DFT results

- grattarolaite (Fe₃PO₇) (R3m): WC (remark: not the ground state) total magnetic moment 15.00 μB/formula unit